DFT results

When AgInClBr (#38) is calculated with optB88-vdW, the unit cell volume is 221.1 Å³ and the number of atoms in the cell is 8. When HfZr2TaSe8 (#10) is calculated with PBE+D3(BJ), the unit cell volume (12 atoms) is 279.3 Å³. When Li4MnPu3Se8 (#166) is calculated with r²SCAN, the unit cell volume (hexagonal axes, Z = 3) is 1111 Å³. When Ag3Zn (#139) is calculated with HSE, the unit cell volume is 135.5 Å³, the number of formula units Z is 2 and the volume per atom is 16.93 Å³. We ran GGA-PBEsol on SiGe13 (#119) and found that its unit cell volume (28 atoms) is 632.9 Å³. When Mo2InGaO8 (#44) is calculated with GGA-PBEsol, the unit cell volume is 270.3 Å³ and the number of formula units Z is 2. When Sc2BN3 (P63mc) is calculated with GGA-PBE, the unit cell volume is 144.1 Å³ and the number of formula units Z is 2. We ran SevenNet-l3i5 (machine-learned potential) on Ti3Ni4Ge2Sn2 (#71) and found that its unit cell volume (22 atoms) is 339.6 Å³. When Ca7ZnV8O16 (#12) is calculated with r²SCAN, the unit cell volume is 720.6 Å³ and the number of formula units Z is 2. We ran PET-MAD-S 1.6 (machine-learned potential) on V8Cd (I4/mmm) and found that its unit cell volume is 256.7 Å³, its number of atoms in the cell is 18 and its volume per atom is 14.26 Å³. When CdZn3Se3Te (#160) is calculated with r²SCAN, the unit cell volume (hexagonal axes) is 615.1 Å³ and the number of atoms in the cell is 24. When copper zinc tin selenide (#121) is calculated with SCAN, the unit cell volume is 367.0 Å³, the number of formula units Z is 2 and the volume per atom is 22.94 Å³. When CsNaBi3 (#69) is calculated with r²SCAN, the unit cell volume (Z = 8) is 1718 Å³. We ran CHGNet 0.3.0 (machine-learned potential) on LuFe4Ge2 (#136) and found that its unit cell volume (Z = 2) is 198.1 Å³ and its volume per atom is 14.15 Å³. When NaH3SeO5 (#9) is calculated with r²SCAN, the unit cell volume is 461.0 Å³, the number of atoms in the cell is 40 and the volume per atom is 11.52 Å³. When ZrTiSiGe (#6) is calculated with PET-OMAD-S (machine-learned potential), the unit cell volume (8 atoms) is 131.4 Å³. We ran r²SCAN on Cs3In3(PO4)4 (#15) and found that its unit cell volume is 1666 Å³ and its number of atoms in the cell is 104. When MnCoPd2Ni2 (P2/m) is calculated with HSE (remark: doubtful), the unit cell volume is 81.80 Å³ and the number of atoms in the cell is 6. We ran GGA-PBEsol on Sr4CoAu (#123) and found that its unit cell volume is 196.9 Å³ and its number of formula units Z is 1. When K2NiF4-type Rb2MgF4 (I4/mmm) is calculated with r²SCAN, the unit cell volume (14 atoms) is 226.5 Å³ and the volume per atom is 16.18 Å³. When ZnCdO2 (#123) is calculated with GGA-PBEsol, the unit cell volume is 45.90 Å³, the number of atoms in the cell is 4 and the volume per atom is 11.47 Å³. We ran PET-MAD-S 1.6 (machine-learned potential) on Cs2AgYCl6 (#225) and found that its unit cell volume (40 atoms) is 1235 Å³. When TaVO5 (#107) is calculated with GGA-PBE, the unit cell volume (Z = 2) is 243.2 Å³. When MnFe6Co (#25) is calculated with GGA-PBEsol, the unit cell volume is 86.54 Å³ and the number of formula units Z is 1. We ran r²SCAN on AuGa (#11) and found that its unit cell volume (Z = 2) is 70.92 Å³. When AlTiC2 (#166) is calculated with GGA-PBEsol, the unit cell volume (hexagonal axes) is 117.5 Å³ and the number of formula units Z is 3. When Zn4SnSb (#123) is calculated with HISS+SOC, the unit cell volume (6 atoms) is 130.8 Å³. When Si2H3F5 (#160) is calculated with r2SCAN+D4, the unit cell volume (hexagonal axes, 30 atoms) is 442.2 Å³. We ran optB88-vdW on arsenic(V) fluoride (#194) and found that its unit cell volume is 156.3 Å³ and its number of atoms in the cell is 12. When AgH4C2N3Se2 (P21/c) is calculated with rVV10, the unit cell volume is 663.8 Å³ and the number of formula units Z is 4. When Mn2Ag4GaPb (#166) is calculated with GGA-PBE, the unit cell volume (hexagonal axes, Z = 3) is 442.9 Å³ and the volume per atom is 18.46 Å³. When TiTaNb3C4 (#8) is calculated with GGA-PBEsol, the unit cell volume (18 atoms) is 215.2 Å³.